Calculated properties

## AlGa4ScP6 [P3m1]
OFR2 results
unit cell volume (12 atoms): 251.4 Å³
volume per atom: 20.95 Å³

## gallium phosphide (GaP)
DFT-PBEsol results
unit cell volume (Z = 4): 161.3 Å³
volume per atom: 20.16 Å³

## Ag3Pd2 [R-3m]
HISS results
unit cell volume (hexagonal axes, 15 atoms): 246.8 Å³

## NbSrPS2 [P4/mmm]
DFT-r2SCAN results
unit cell volume: 114.2 Å³
number of formula units Z: 1

## Zn2Hg3CdSe6 [P3m1]
Stillinger-Weber (force field) results
unit cell volume: 313.2 Å³
number of atoms in the cell: 12

## antimony oxybromide (SbOBr) [P4/nmm]
rev-vdW-DF2 results
unit cell volume (6 atoms): 120.2 Å³

## Cu5AgNi2 [C2/m]
PET-OMat-S (machine-learned potential) results
unit cell volume: 196.2 Å³
number of atoms in the cell: 16
volume per atom: 12.26 Å³

## CdHgTe2 [P-4m2]
PBE+D3 results
unit cell volume: 137.4 Å³
number of atoms in the cell: 4

## ErGdSe3 [Pnma]
PBE+U results
unit cell volume (20 atoms): 500.0 Å³

## MgS2O7 [P-1]
PET-OMat-S (machine-learned potential) results
unit cell volume (Z = 2): 283.2 Å³

## AgLa2RbSe4 [R-3m]
DFT-r2SCAN results
unit cell volume (hexagonal axes): 722.9 Å³
number of formula units Z: 3
volume per atom: 30.12 Å³

## Fe2YP2 [I4/mmm]
HSE12s results
unit cell volume: 132.6 Å³
number of formula units Z: 2

## zinc-blende SnGe
DFT-PBEsol results
unit cell volume: 228.8 Å³
number of formula units Z: 4

## WNiCa2O6 [P2_1/c]
r2SCAN+U results
unit cell volume (20 atoms): 229.8 Å³

## γ-TiCu [P4/nmm]
DFT-PBEsol results
unit cell volume (4 atoms): 55.17 Å³

## La12Ga5Al [Immm]
DFT-r2SCAN results
unit cell volume (Z = 2): 1146 Å³

## indium monoselenide (InSe) [Pnnm]
DFT-PBEsol results
unit cell volume: 204.0 Å³
number of formula units Z: 4
volume per atom: 25.50 Å³

## zinc-blende mercury selenide
DFT-PBEsol results
unit cell volume (Z = 4): 232.2 Å³

## C16 NiZr2
DFT-r2SCAN results
unit cell volume (12 atoms): 219.7 Å³

## GaRh2Fe5 [I-4m2]
DFT-r2SCAN results
unit cell volume (Z = 2): 203.0 Å³

## Sb4Se3Te3 [P2/m]
PET-OMat-S+D3(BJ) (machine-learned potential) results
unit cell volume (10 atoms): 289.8 Å³
volume per atom: 28.98 Å³

## CdMgSTe [I-4m2]
PET-OMat-S (machine-learned potential) results
unit cell volume: 381.3 Å³
number of atoms in the cell: 16

## Ga2In3P2As3 [C2]
PET-MAD-S 1.6 (machine-learned potential) results
unit cell volume: 499.9 Å³
number of formula units Z: 2
volume per atom: 25.00 Å³

## AgBSe2 [I-42d]
r2SCAN+rVV10 results
unit cell volume (Z = 4): 301.5 Å³
volume per atom: 18.84 Å³